Formula  Symmetry  Method  Result
LiNbO3-type LiUO3  -  CHGNet 0.3.0 (machine-learned potential)  cell volume V (hexagonal axes) 393.8 Å³; number of formula units Z 6; volume per atom 13.13 Å³
Ag2Po  P21/c, #14  DFT-r2SCAN  unit cell volume 292.3 Å³; number of formula units Z 4
Ba3Cu2(CN2)N2  P-4m2, #115  DFT-r2SCAN  unit cell volume (10 atoms) 185.8 Å³
NbCr2  P63/mmc  DFT-r2SCAN  volume of the unit cell (Z = 4) 165.6 Å³